[r2SCAN+rVV10] tetragonal La4AsS3 (I4/mmm) (remark: metallic, and in good metals electrons carry most of the heat): B/G ratio = 1.84, longitudinal wave velocity = 5.00 km/s, transverse elastic wave velocity v_t = 2.81 km/s, Debye velocity = 3.12 km/s, θ_D = 313 K, minimum lattice contribution to the thermal conductivity = 0.67 W/mK
[PBEsol+DMFT] tetragonal CrMnPt6 (P4/mmm), +1% biaxial strain parallel to (110): maximum dynamically screened moment of a d shell in the paramagnetic state = 4.001 μB, largest instantaneous d-electron local moment = 4.101 μB
[DSH] orthorhombic K2PdS2 (Cmc21): theoretical electronic band gap = 3.3 eV
[r2SCAN meta-GGA] Ag7Sb (Fm-3m): DOS at the Fermi level = 0.22 per eV per atom
[r2SCAN + SOC] In2Te5(II): spin splitting of the valence band = 0.00 meV, spin-splitting coefficient α_VB = 0.00 eV Å, spin splitting of the conduction band = 0.00 meV, spin-splitting coefficient α for conduction electrons = 0.00 eV Å
[r2SCAN meta-GGA] orthorhombic Mn3Ni4Ge4 (Immm): Bader volume averaged over Mn sites = 12.0 Å^3, Bader volume averaged over Ni sites = 12.4 Å^3, Bader volume averaged over Ge sites = 16.3 Å^3
[r2SCAN meta-GGA] orthorhombic AgCuIn4 (Cccm), neutral point defect Ag(Cu), simulation box of 36 atoms: avg. 1NN radial relaxation around the defect (+ outward, − inward) = 0.065 Å, greatest distance moved by any host atom = 0.076 Å
[r2SCAN+rVV10] rhombohedral HfP2S6 (R3), at T = 600 K: ω at 50% κ_ph accumulation (100 nm grains) = 47 cm⁻¹, ω at 90% κ_ph accumulation (100 nm grains) = 79 cm⁻¹
[r2SCAN meta-GGA] MgPtAu (Cm): resistivity–mean free path product along the worst axis = 19.1 ×10⁻¹⁶ Ω m²
[DFT (PBEsol)] FeRhPt4 (Amm2): enthalpy of formation = -0.1 eV/atom
[r2SCAN meta-GGA] monoclinic Pt13In9 (C2/m): bulk modulus K = 168 GPa
[r2SCAN meta-GGA] tetragonal Cs3PdH7 (P4/mbm): Cs 5p orbital occupancy per atom = 6.0, occupied Cs 5p band center relative to the valence band maximum = -8.54 eV, Pd 4d orbital occupancy per atom = 9.0, occupied Pd 4d band center relative to the valence band maximum = -3.66 eV, H 1s orbital occupancy per atom = 1.3, occupied H 1s band center relative to the valence band maximum = -2.53 eV
[r2SCAN meta-GGA] monoclinic Mn2Pt4Zn3 (C2/m): bandgap calculated with spin–orbit coupling (SOC) = 0.00 eV
[r2SCAN meta-GGA] trigonal NaInGeF6 (P312), lattice parameters set to NaInSnF6 values (remark: without LO-TO splitting): highest Γ-point phonon frequency = 587 cm⁻¹
[r2SCAN meta-GGA] Ba4OF6 (P42/nmc), (201) surface: surface ionization potential = 4.3 eV
[r2SCAN meta-GGA] rhombohedral Sc4Co2NiIr (R-3m): bandgap calculated with spin–orbit coupling (SOC) = 0.00 eV